Computed values

La$_{2}$NiCu$_{2}$ (C2/m, No. 12) / r2SCAN / interband ε2 (3 eV): 10 / interband ε2 (5 eV): 5.2